DFT results

Ga2AlBP4 (R3m) was studied in DFT-LDA, where its unit cell volume (hexagonal axes, 24 atoms) equals 427.8 Å³.